Calculated properties

BaW$_2$O$_7$ [P$\bar{1}$, no. 2] | DFT-r2SCAN | conventional cell volume: 1216 Å³ | number of atoms in the cell: 80 | volume per atom: 15.20 Å³
GaAl$_3$PAs$_3$ [Pmm2, no. 25] | DFT-PBEsol | unit cell volume: 177.2 Å³ | number of atoms in the cell: 8
Al$_2$Ga$_3$N$_3$As$_2$ [C2, no. 5] | DFT-PBEsol | cell volume (20 atoms): 293.2 Å³
PtPdGeSi [P21/m] | DFT-PBE | volume of the conventional unit cell: 128.2 Å³ | number of atoms in the cell: 8
wurtzite InAs | DFT-PBE | unit-cell volume: 118.6 Å³ | number of formula units Z: 2
NpSbBr$_6$ [C2, no. 5] | r2SCAN+rVV10 | unit cell volume (Z = 2): 566.2 Å³
ScWN$_3$ [C2/m, no. 12] | DFT-HSE06 | unit cell volume (20 atoms): 256.7 Å³
Hg2Zn3S4Se [I-4m2] | PBE0+SOC | unit cell volume (20 atoms): 452.9 Å³
MgHgS$_2$ [R3m, no. 160] | DFT-r2SCAN | conventional cell volume (hexagonal axes, 12 atoms): 291.5 Å³ | volume per atom: 24.29 Å³
fluorite-type SrCl2 [Fm-3m] | DFT-PBEsol | unit cell volume: 330.6 Å³ | number of atoms in the cell: 12
BaPt$_4$Au [P$\bar{6}$m2, no. 187] | DFT-PBEsol | unit cell volume: 115.8 Å³ | number of atoms in the cell: 6
Nb$_5$Ni [Cmmm, no. 65] | DFT-HSE06 | unit cell volume (Z = 2): 199.1 Å³